Simulation summary

[r²SCAN] Hg2Pb3S5 (No. 63): theoretical energy band gap = 1.21 eV
[r²SCAN] stannite-type CoCu2S4Si: E_form = -0.56 eV per atom